First-principles data

formula	space group	case	theory	VBM depth below vacuum [eV]
ordered Mg0.25Cd0.75Se (210) surface	No. 215	terminated by Cd (out of MgCd) over half a plane of Se, half a plane of Cd and 2 Se, from the bulk band edges	r²SCAN+rVV10	5.90
Ga2CuAsSe2 (010) surface	No. 36	slab thickness = 6.8 Å	HSE06	5.63
Yb2Ge2O7 (110) surface	No. 227	terminated by half a plane of YbGe over 2 O, from the bulk band edges	r2SCAN	5.59
phenacite-type MoLi2O4 (21-31) surface	-	terminated by Li over Li and O, from the bulk band edges	HSE06	8.21